First-principles data

Within PBEsol on HSE06 bands+SOC, MgInGaO4 (R3m) (-2% biaxial strain in the (0001) plane) is found to have a μn (directional avg., T = 300 K) of 241.0 cm² V⁻¹ s⁻¹, an average electron mobility μe parallel to the strain plane at 300 K of 263.7 cm² V⁻¹ s⁻¹ and a μn (300 K, normal to strain plane) of 195.5 cm² V⁻¹ s⁻¹.
Within r2SCAN+U+rVV10, Fe(H₂PO₄)₂·2H₂O (P2₁/c) is found to have a vib. free energy (50 K) of 173 meV atom⁻¹, a vib. free energy (100 K) of 171 meV atom⁻¹, a vib. free energy (200 K) of 165 meV atom⁻¹, a vib. free energy (298 K) of 155 meV atom⁻¹, a vib. free energy (600 K) of 98 meV atom⁻¹ and a vib. free energy (1000 K) of -19 meV atom⁻¹.
Within r2SCAN+rVV10, the anti-anatase-type Mo₂N(101)/Cu₃Au(111) interface is found to have a work of separation of 2.78 J/m2, a W_adh (upper limit 2 × metal surface energy) of 2.78 J/m2, an equilibrium contact angle of 45 ° and an interfacial separation of 1.72 angstrom.
Ir₄P₄Te₃S (R3) (+1.5% biaxial strain in the (0001) plane) was studied in MACE-MPA-0 (machine-learned potential), where its lowest optical phonon frequency at Γ (imaginary shown as negative) equals 97.15 cm⁻¹.
Pd₅Zn₄Al (P4/mmm) was studied in HSE12s, where its mean density of states in a window of roughly ±0.2 eV centred on EF equals 0.312 states/eV per atom.
Within r2SCAN, Cs₂NbF₄ (I4/mmm) is found to have a volumetric mass density of 5.162 g/cm³, a mean NN distance of 2.427 angstrom, a unit-cell edge length a of 4.337 angstrom, a c-axis lattice parameter of 14.87 angstrom and a mean distance d_avg of the 6 nearest atoms from the Nb site of 2.182 angstrom.
Ca₃BCNCl₂ (Pnma) was studied in r2SCAN, where its G equals 26.3 GPa, its Young's modulus (Y) equals 68.7 GPa, its Poisson ratio (ν) equals 0.31, its volumetric mass density equals 2.54 g/cm³, its bulk modulus (K) equals 58.0 GPa and its universal anisotropy equals 1.1. As measured, it has a density of 2.53 g/cm³ (orthorhombic, X-ray density).
Within r2SCAN+U, FeAu₃O₆ (C2/m) (at 600 K) is found to have a frequency at which the normalised accumulated lattice thermal conductivity for 100 nm crystallites reaches 50% of 80 cm⁻¹ and a frequency at which the normalised accumulated lattice thermal conductivity for 100 nm crystallites reaches 90% of 170 cm⁻¹.
Cu at infinite dilution in rocksalt manganese mononitride was studied in r2SCAN (remark: it replaces Mn; with a chemical potential of -0.57 eV for the replaced atom), where its enthalpy of solution from the pure element equals 1.86 eV.
Within r2SCAN, Co₃FeS₄ (P4̄3m) is found to have a principal EFG component Vzz at the Co site of -0.78 ×10²¹ V/m², an EFG asymmetry parameter η at the Co site of 0.00, an abs(CQ) for Co of 7.91 MHz, a max. NQR freq. (Co) of 1.69 MHz, a principal EFG component Vzz at the Fe site of 0.00 ×10²¹ V/m² and a principal EFG component Vzz at the S site of -0.08 ×10²¹ V/m².
Within r2SCAN+U shifted to the HSE06 gap, iron(II) fluoride (Pbca) is found to have a n∞ of 1.58, a clamped-ion dielectric permittivity ε(∞) of 2.50, a 589 nm refractive index of 1.59, a birefringence Δn at long wavelengths of 0.007, a Δn(589 nm) of 0.007 and an Abbe's number of 59. In the lab, FeF2 (tetragonal, P42/mnm) shows a refractive index of 1.524 (single crystal, at 589 nm, along c, 298 K).
RbCON₄H (P1̄) was studied in r2SCAN shifted to the HSE06 gap, where its n∞ equals 1.62, its clamped-ion dielectric permittivity ε(∞) equals 2.63, its 589 nm refractive index equals 1.64, its birefringence Δn at long wavelengths equals 0.284, its Δn(589 nm) equals 0.306 and its Abbe's number equals 40.
Within r2SCAN with HSE06 band edges, a Si vacancy defect in Pr₅Si₂O₈(SeO₃)₃F (P1̄) (site 2i at 0.12 0.72 0.38, in the growth that favours it most) is found to have a charge-state -4 formation energy (EF at the VB maximum) of 14.94 eV.
Within r2SCAN, ScTaFeRu (P4mm) is found to have a bare conduction-electron plasma energy Ep of 3.41 eV, a minimum unscreened plasma energy over polarizations of 2.84 eV, a lowest plasmon frequency of 13.90 eV, a solar absorptivity of the opaque material of 46 %, a daylight transmittance of a 10 nm film of 19 % and a hyperbolic bandwidth of 0.00 eV.
Cu₄HfTe₄ (I4̄2m) was studied in PET-OMAD-S (machine-learned potential), where its lowest optical phonon frequency at Γ (imaginary shown as negative) equals 57.31 cm⁻¹.
Within r2SCAN, calcium ferrite-type NaCrTiO₄ is found to have a decomposition energy (negative if stable) of -7 meV atom⁻¹.
Within r2SCAN, BaLa₂O₄ (Cmcm) is found to have an electron effective mass m* of 0.76 m_0.
CaTaIr₂Al (I4̄m2) was studied in r2SCAN, where its K0 equals 148 GPa.
Within PET-OMat-S (machine-learned potential), Pb substituting for Au in BaAgAuS2 (C2/m) (1 in 6) is found to have a substitutional energy of -0.81 eV.
Pd2IrS2 (Ibam) was studied in r2SCAN, where its Pd–S nearest-neighbor distance equals 2.31 angstrom and its Ir–S nearest-neighbor distance equals 2.34 angstrom.
The (100) surface of Mn2CoAl2B2 (Cmmm) (4.3 Å film) was studied in PBEsol, where its mean density of states in a window of roughly ±0.2 eV centred on EF equals 0.779 states/eV per atom, its spin polarization ratio near the Fermi energy equals -23.88 % and its largest local spin magnetic moment μ_spin equals 2.265 μB.
Within HSE06, a C-on-O substitution in BaTe₄O₉ (C2/c) (site 8f at 0.01 0.5 0.06) (remark: further charges may be stable) is found to have a charge-state transition level (4+/2+) referenced to the VBM of 1.72 eV, a charge-state transition level (4+/2+) under the CBM of 2.58 eV, a charge-state transition level (2+/0) referenced to the VBM of 1.96 eV, a charge-state transition level (2+/0) under the CBM of 2.34 eV, a charge-state transition level (0/2-) referenced to the VBM of 2.53 eV and a charge-state transition level (0/2-) under the CBM of 1.77 eV.
Pr2Co12P7 (P-6) was studied in r2SCAN, where its volume equals 12.4 Å³/atom.
Within r2SCAN+rVV10 with HSE06 band edges, an As-on-Te substitution in barium tritelluride (P4̄2₁m) (site 2c at 0 0.5 0.12, in the growth that favours it most) (remark: further charges may be stable) is found to have a formation energy for EF in the middle of the band gap of 0.61 eV.